Task: estimate the DFT-HSE06 result for interstitial C in amorphous HfAl2O5 (remark: this method failed its lab check; a learned potential made the glass).
Answer: standard deviation of the (+4/+3) trap level above EV among sites 0.37 eV, standard deviation of the (+3/+2) trap level above EV among sites 0.54 eV, standard deviation of the (+2/+1) trap level above EV among sites 0.30 eV, standard deviation of the (0/-1) trap level above EV among sites 0.21 eV, standard deviation of the (-1/-2) trap level above EV among sites 0.44 eV and standard deviation of the (-2/-3) trap level above EV among sites 0.43 eV

Task: estimate the DFT-HSE06 result for the Li interstitial (Li_i) in a-TiO2 (remark: this method failed its lab check; a learned potential made the glass; the carrier often lies away from the defect).
Answer: standard deviation of the (+1/0) trap level above EV among sites 0.07 eV

Q: What does DFT-HSE06 give for the Ni interstitial (Ni_i) in a-InGaZnO4 (remark: this method failed its lab check; a learned potential made the glass; often metastable)?
A: The standard deviation of the (+2/+1) trap level above EV among sites is 0.32 eV.

Task: estimate the DFT-HSE06 result for the C interstitial (C_i) in a-Zr2Al2O7 (remark: this method failed its lab check; a learned potential made the glass).
Answer: standard deviation of the (+4/+3) trap level above EV among sites 0.36 eV, standard deviation of the (+3/+2) trap level above EV among sites 0.44 eV, standard deviation of the (+2/+1) trap level above EV among sites 0.33 eV, standard deviation of the (+1/0) trap level above EV among sites 0.33 eV, standard deviation of the (0/-1) trap level above EV among sites 0.15 eV and standard deviation of the (-1/-2) trap level above EV among sites 0.38 eV

Task: estimate the DFT-HSE06 result for O-site C (CO) in a-Sc2O3 (remark: this method failed its lab check; a learned potential made the glass; often metastable).
Answer: standard deviation of the (0/-1) trap level above EV among sites 0.35 eV

Task: estimate the DFT-HSE06 result for the B interstitial (B_i) in a-HfO2 (remark: this method failed its lab check; a learned potential made the glass).
Answer: standard deviation of the (+3/+2) trap level above EV among sites 0.27 eV, standard deviation of the (+2/+1) trap level above EV among sites 0.57 eV and standard deviation of the (+3/+1) trap level above EV among sites 0.30 eV

Task: estimate the DFT-HSE06 result for Ga-site S (SGa) in a-Ga2O3 (remark: this method failed its lab check; a learned potential made the glass; often metastable).
Answer: standard deviation of the (+3/+2) trap level above EV among sites 0.36 eV and standard deviation of the (+1/0) trap level above EV among sites 0.37 eV

Task: estimate the DFT-HSE06 result for Se on N's site in amorphous Si3N4 (remark: this method failed its lab check in oxides; a learned potential made the glass).
Answer: standard deviation of the (+2/+1) trap level above EV among sites 0.26 eV, standard deviation of the (+1/0) trap level above EV among sites 0.75 eV, standard deviation of the (0/-1) trap level above EV among sites 0.90 eV and standard deviation of the (+1/-1) trap level above EV among sites 0.68 eV